Calculated properties

Co<sub>12</sub>Ni (R-3), u: 6.7, double counting: fixed, bands: pbesol, kelvin: 600 | PBEsol+DMFT at 600 K with U = 6.7 eV and a fixed double counting, paramagnetic | DMFT gap in the paramagnetic phase 0.0 eV | effective mass enhancement from dynamical mean-field theory 2.16 | DMFT electronic specific heat coefficient per formula unit 171.4 mJ/(mol K²) | DMFT long-time local moment along one axis in the paramagnetic state, maximum over sites 0.75 μ_B | largest DMFT instantaneous local moment m<sub>inst</sub> along the spin quantisation axis 1.62 μ_B
CoCrO<sub>4</sub> (Cmcm), double counting: following, bands: pbesol, kelvin: 600 | PBEsol+DMFT at 600 K with no U on the anions, paramagnetic | DMFT gap in the paramagnetic phase 1.55 eV | DMFT long-time local moment along one axis in the paramagnetic state, maximum over sites 2.74 μ_B | largest DMFT instantaneous local moment m<sub>inst</sub> along the spin quantisation axis 2.80 μ_B